DFT results

[r2SCAN+rVV10] BaGe₂Te₄ (space group I4/m): plasma frequency = 2.72 eV, rms Fermi velocity = 6.01 ×10⁵ m/s, resistivity times mean free path = 42.2 ×10⁻¹⁶ Ω m², lowest plasma frequency = 2.20 eV, highest plasma frequency = 3.55 eV, resistivity times mean free path along best axis = 25.4 ×10⁻¹⁶ Ω m²
[r²SCAN] Ag₃Ga₅ (space group Imm2): plasma frequency = 6.81 eV, rms Fermi velocity = 10.1 ×10⁵ m/s, resistivity times mean free path = 11.3 ×10⁻¹⁶ Ω m², lowest plasma frequency = 5.81 eV, highest plasma frequency = 7.65 eV, resistivity times mean free path along best axis = 9.40 ×10⁻¹⁶ Ω m²
[r²SCAN] CoMnRuTa (space group F4̄3m): plasma frequency = 2.68 eV, rms Fermi velocity = 3.85 ×10⁵ m/s, resistivity times mean free path = 29.6 ×10⁻¹⁶ Ω m², spin polarisation of current = 48 %
[r²SCAN] Ag₂CaMg (space group P4/mmm): plasma frequency = 6.44 eV, rms Fermi velocity = 9.10 ×10⁵ m/s, resistivity times mean free path = 11.8 ×10⁻¹⁶ Ω m², lowest plasma frequency = 6.42 eV, highest plasma frequency = 6.48 eV, resistivity times mean free path along best axis = 11.0 ×10⁻¹⁶ Ω m²
[r²SCAN] B₂Ru₅ScY₂ (space group P4/mbm): plasma frequency = 3.64 eV, rms Fermi velocity = 2.95 ×10⁵ m/s, resistivity times mean free path = 13.5 ×10⁻¹⁶ Ω m², lowest plasma frequency = 2.57 eV, highest plasma frequency = 5.15 eV, resistivity times mean free path along best axis = 7.68 ×10⁻¹⁶ Ω m²
[r²SCAN] Ga₂IrLa₂ (space group C2/m): plasma frequency = 2.92 eV, rms Fermi velocity = 3.11 ×10⁵ m/s, resistivity times mean free path = 19.3 ×10⁻¹⁶ Ω m², lowest plasma frequency = 2.61 eV, highest plasma frequency = 3.31 eV, resistivity times mean free path along best axis = 15.6 ×10⁻¹⁶ Ω m²
[r²SCAN] AgGdMg₂ (space group Fm3̄m): plasma frequency = 2.81 eV, rms Fermi velocity = 3.98 ×10⁵ m/s, resistivity times mean free path = 27.4 ×10⁻¹⁶ Ω m²
[r²SCAN] CuPt₉Ti₂ (space group P4/mmm): plasma frequency = 4.19 eV, rms Fermi velocity = 3.49 ×10⁵ m/s, resistivity times mean free path = 10.8 ×10⁻¹⁶ Ω m², lowest plasma frequency = 3.81 eV, highest plasma frequency = 4.37 eV, resistivity times mean free path along best axis = 9.59 ×10⁻¹⁶ Ω m²
[r2SCAN+rVV10] Y4BiPTe2 (space group P2/m): plasma frequency = 3.37 eV, rms Fermi velocity = 5.47 ×10⁵ m/s, resistivity times mean free path = 24.9 ×10⁻¹⁶ Ω m², lowest plasma frequency = 2.93 eV, highest plasma frequency = 3.75 eV, resistivity times mean free path along best axis = 20.2 ×10⁻¹⁶ Ω m²
[r²SCAN] CoLa₈NiPt₂ (space group P2/m): plasma frequency = 2.16 eV, rms Fermi velocity = 2.72 ×10⁵ m/s, resistivity times mean free path = 31.7 ×10⁻¹⁶ Ω m², lowest plasma frequency = 1.87 eV, highest plasma frequency = 2.56 eV, resistivity times mean free path along best axis = 24.4 ×10⁻¹⁶ Ω m²
[r²SCAN] C₃N₃V₈Zn₂ (space group P3̄m1): plasma frequency = 1.53 eV, rms Fermi velocity = 1.57 ×10⁵ m/s, resistivity times mean free path = 37.9 ×10⁻¹⁶ Ω m², lowest plasma frequency = 0.71 eV, highest plasma frequency = 1.80 eV, resistivity times mean free path along best axis = 27.4 ×10⁻¹⁶ Ω m²
[r²SCAN] La₂PRh (space group Amm2): plasma frequency = 1.45 eV, rms Fermi velocity = 3.39 ×10⁵ m/s, resistivity times mean free path = 85.3 ×10⁻¹⁶ Ω m², lowest plasma frequency = 0.73 eV, highest plasma frequency = 1.75 eV, resistivity times mean free path along best axis = 55.3 ×10⁻¹⁶ Ω m²